Simulation summary

Crystal, Symmetry, Case, Functional, Remark, Result, observed
post-perovskite manganese sesquioxide, Cmcm, -, r2SCAN+U+rVV10, -, density 5.57 g/cm³; energy above competing phases 82 meV/atom, Mn2O3 (phase not stated): density = 4.8 g/cm³
zirconium titanium arsenide (Zr₃Ti₂As₃), P6₃/mcm, -, r²SCAN, -, density 6.90 g/cm³; energy above competing phases 97 meV/atom; cohesive energy 5.44 eV/atom; states at Fermi level 0.96 per eV per atom, -
ZrPtGa intermetallic, Pnma, -, PBE, -, formation energy -0.9 eV/atom, -
beryllium manganese selenide (BeMn₄Se₅), I4̄, -, r2SCAN+rVV10, -, magnetic moment 0.0 μB/atom, -
uranium rhodium silicide (U₂RhSi₃), P6/mmm, -, r²SCAN, -, density 9.59 g/cm³; cohesive energy 5.73 eV/atom, -
zirconium vanadium carbide (ZrV₂C₃), I4/mmm, -, r²SCAN, -, density of states within about 0.2 eV of the Fermi level 0.559 states/eV per atom; shear modulus (Hill average) 180.7 GPa; Young's modulus (Hill average) 439.6 GPa; elastic constant C11 495.6 GPa; elastic constant C12 157.6 GPa; elastic constant C13 120.5 GPa, -
BeTe, F-43m, +0.8% biaxial strain in the (001) plane, PET-MAD-S 1.6 (machine-learned potential), -, volume 23 Å³/atom, -
Y₂Mg₂In intermetallic, I4/mmm, -, r²SCAN, -, width of the hyperbolic range of photon energy 0.00 eV; lightness L* 81; least plasma energy over polarisations 2.92 eV, -
nickel gallium carbide (Ni₆Ga₂C), Fm3̄m, -, r²SCAN, -, share of sunlight that a flat surface absorbs 42 %; plasmonic quality −ε1/ε2 at 532 nm 0.26; reflectance at 532 nm 53 %; transmittance of daylight through a film 10 nm thick 31 %; contrast of the reflectance between polarisations at 532 nm 0 points, -
Au2In3, P-3m1, -, r²SCAN, -, volume 23 Å³/atom, -
UPt2Si2, P4/nmm, -, PBE, -, density 12.94 g/cm³; energy above competing phases -83 meV/atom; cohesive energy 6.08 eV/atom; states at Fermi level 0.92 per eV per atom, -
InGaNAs, R3m, -, PBEsol, -, lowest optical phonon at the zone centre (negative if imaginary) 47.27 cm⁻¹, -
CNNbTi, P3m1, -, PBEsol, without LO-TO splitting, highest zone-center phonon 685 cm-1, -
PbAs2CSe5, P3m1, -, HSE06@PBE, -, theoretical smallest direct gap 0.344 eV, -
iron hydride (Fe₂H), Pnnm, -, PBE, -, density 7.78 g/cm³; energy above competing phases 76 meV/atom; cohesive energy 3.96 eV/atom; states at Fermi level 0.81 per eV per atom, -
AuTe2Br, Cmcm, -, r2SCAN+rVV10, -, magnetic moment 0.0 μB/atom, -